{"compound": "Sc6InGa5", "space_group": "No. 71", "method": "DFT-r2SCAN", "absorption of a small sphere in water (400 to 700 nm) [μm²/μm³]": 13, "absorption of a small sphere in water (700 to 1350 nm) [μm²/μm³]": 3.5}
{"compound": "Mg3Ag2Ga2", "space_group": "Immm", "method": "DFT-r2SCAN", "states at the Fermi level [per eV per atom]": 0.28}
{"compound": "SrCuGa6", "space_group": "No. 123", "system": "V_Ga⁰ center (next to 2 Cu and 3 Ga), 32-atom cell, from the pure elements", "method": "DFT-PBEsol", "formation energy [eV]": 1.2}
{"compound": "SiO2 (001) (I-42d)/tetragonal ZnGeAs2 (100) interface", "method": "r2SCAN+rVV10", "shortest distance across [Å]": 1.79}
{"compound": "UH2I3", "space_group": "No. 12", "method": "r2SCAN+rVV10", "nearest neighbours (H–H) [Å]": 0.75, "nearest neighbours (U–I) [Å]": 3.14}
{"compound": "Zr3C2Bi", "space_group": "No. 194", "method": "Eliashberg theory (on r2SCAN's linear response, with PBEsol's spin-orbit correction)", "Sommerfeld coefficient γ in r2SCAN, with any correction for spin-orbit coupling [mJ/(mol K²)]": 6.23, "superconducting temperature by anisotropic Eliashberg theory in r2SCAN, with any correction for spin-orbit coupling [K]": 0.7, "electron-phonon coupling λ": 0.42, "superconducting temperature by isotropic Eliashberg theory in r2SCAN, with any correction for spin-orbit coupling [K]": 0.4, "London penetration depth without defects in r2SCAN, with any correction for spin-orbit coupling [nm]": 49, "coherence length without defects in r2SCAN, with any correction for spin-orbit coupling [nm]": 1628}
{"compound": "Li3BiO(OH)4·2H2O", "space_group": "No. 2", "method": "r2SCAN + spin-orbit coupling", "r2SCAN gap with the coupling [eV]": 4.35}
{"compound": "Ag4In2Ga", "space_group": "No. 156", "method": "DFT-r2SCAN", "formation energy [eV per atom]": 0.0}
{"compound": "ordered BeTe0.75Se0.25", "space_group": "No. 115", "method": "DFT-r2SCAN", "remark": "signs depend on the cell's orientation", "second-harmonic coefficient (d31) [pm/V]": 5.88}
{"compound": "LaScO3/LaGa0.75Sc0.25O3 on LaGa0.75Sc0.25O3(001)", "method": "a dielectric-dependent hybrid + spin-orbit coupling", "hole barrier from the first layer into the second [eV]": 0.066, "calculated first layer's gap [eV]": 6.212, "calculated second layer's gap [eV]": 6.467}
{"compound": "Sr2OTe", "space_group": "Cmcm", "method": "r2SCAN+rVV10", "elastic constant (C44) [GPa]": 11.7, "elastic constant (C55) [GPa]": 27.2, "elastic constant (C66) [GPa]": 35.8}
{"compound": "BaAl4O7", "space_group": "No. 15", "method": "r2SCAN + spin-orbit coupling", "valence spin splitting [meV]": 0.00, "valence spin splitting coefficient α [eV Å]": 0.00, "conduction spin splitting [meV]": 0.00, "conduction spin splitting coefficient α [eV Å]": 0.00}
{"compound": "P-43m Cu3TaSe4(100) on I41/a BaMoO4(001)", "method": "r2SCAN+rVV10", "shortest distance across [Å]": 2.02}
{"compound": "IrCo5Ni", "space_group": "No. 65", "system": "+3% biaxial strain in the (100) plane", "method": "DFT-PBEsol", "volume [Å³ per atom]": 11}
{"compound": "pyrite-type zinc disulfide", "system": "on the r2SCAN structure", "method": "DFT-HSE06", "calculated least direct gap [eV]": 2.86}
{"compound": "GdSeF", "space_group": "P4/nmm", "method": "DFT-r2SCAN", "electron density of states mass [m_e]": 0.54, "effective density of conduction states at 300 K [per cm³]": 1e+19, "distance to the next conduction band of its spin [eV]": 0.57, "hole mass [m_e]": 0.63, "hole density of states mass [m_e]": 1.5, "effective density of valence states at 300 K [per cm³]": 4.6e+19}